DFT results

[DFT (r2SCAN)] B2 Mo1 O6 Sc1 (C2/c): calculated band gap = 1.84 eV
[r2SCAN + spin-orbit coupling] Li2 O20 P4 U3 (P1̄): valence spin splitting = 0.00 meV, valence spin splitting coefficient α = 0.00 eV Å, conduction spin splitting = 0.00 meV, conduction spin splitting coefficient α = 0.00 eV Å
[DFT (r2SCAN)] Ge4 Mn4 Y1 Zr1 (P4/mmm): resistivity times mean free path along worst axis = 41.2 ×10⁻¹⁶ Ω m²
[DFT (PBEsol)] Cd2 Mg1 Se2 Te1 (P3m1): energy of formation = -0.65 eV per atom